Calculations on monoclinic Au in C2/m with PBEsol yield a minimum nearest-neighbour distance of 2.866 Å.